DFT results

Formula & Symmetry & Functional & Result \\
\hline
Pd6S & R-3m, No. 166 & r²SCAN & unit-cell volume (hexagonal axes) 314.6 Å³; number of atoms in the cell 21 \\
NbP & F-43m & PET-OMAD-S (machine-learned potential) & unit-cell volume (8 atoms) 168.9 Å³; volume per atom 21.12 Å³ \\
Sn3Pd2 & P-3m1, No. 164 & r²SCAN & unit-cell volume (Z = 1) 108.0 Å³ \\
CdPrCsTe3 & Cmcm, No. 63 & r²SCAN+rVV10 & unit-cell volume 929.3 Å³; number of atoms in the cell 24 \\
Tl5Se2Cl & P4/ncc & r²SCAN+rVV10 & unit-cell volume 937.6 Å³; number of atoms in the cell 32; volume per atom 29.30 Å³ \\
Al2AgS3Br & Cm, No. 8 & HSE06 & unit-cell volume (14 atoms) 336.9 Å³ \\
HAlSO5 & C2/c, No. 15 & GGA-PBEsol & unit-cell volume 307.5 Å³; number of atoms in the cell 32 \\
AgYTe2 & Fd-3m, No. 227 & r²SCAN+rVV10 & unit-cell volume (64 atoms) 1845 Å³; volume per atom 28.83 Å³ \\
Sc2Ru3Al & Cmmm & HSE12s & unit-cell volume (Z = 2) 180.9 Å³ \\
Y5S4 & I4/m & GGA-PBEsol & unit-cell volume 398.2 Å³; number of formula units Z 2 \\
Rb2ScInI4Br2 & P-1 & r²SCAN & unit-cell volume 421.5 Å³; number of formula units Z 1 \\
W3TaN4 & Amm2, No. 38 & PET-OMAD-S (machine-learned potential) & unit-cell volume (16 atoms) 164.0 Å³; volume per atom 10.25 Å³ \\
Co6U3ScGe2 & P3m1, No. 156 & GGA-PBEsol & unit-cell volume (Z = 1) 167.0 Å³; volume per atom 13.91 Å³ \\
Nb2Si3C5 & I-4m2 & SevenNet-l3i5 (machine-learned potential) & unit-cell volume (20 atoms) 240.9 Å³; volume per atom 12.04 Å³ \\
AlCr8Nb3 & R3m, No. 160 & r²SCAN & unit-cell volume (hexagonal axes, Z = 3) 484.2 Å³; volume per atom 13.45 Å³ \\
Ni2MgCl6 & Fdd2, No. 43 & r²SCAN+U & unit-cell volume (Z = 8) 1518 Å³ \\
SnAu4Ag & C2/m, No. 12 & WC & unit-cell volume 219.7 Å³; number of formula units Z 2; volume per atom 18.31 Å³ \\
Sn2KPCl6 & P4/mmm, No. 123 & PET-OMAD-S (machine-learned potential) & unit-cell volume 296.9 Å³; number of atoms in the cell 10 \\
ThCaLi2S4 & P2/m, No. 10 & r²SCAN & unit-cell volume 174.1 Å³; number of formula units Z 1 \\
AgVO3 (silver metavanadate) & R-3, No. 148 & LDA+U & unit-cell volume (hexagonal axes) 336.7 Å³; number of atoms in the cell 30; volume per atom 11.22 Å³ \\
PdTi2BaAs4 & Pbcm, No. 57 & r²SCAN & unit-cell volume (Z = 4) 671.4 Å³ \\
In3Ga4Ge2 & P-62m & SevenNet-l3i5 (machine-learned potential) & unit-cell volume (Z = 1) 198.1 Å³ \\
CuHgI3 & C2/m & r²SCAN+rVV10 & unit-cell volume 716.8 Å³; number of atoms in the cell 20 \\
cesium silver indium chloride double perovskite & - & r²SCAN & unit-cell volume 1164 Å³; number of formula units Z 4 \\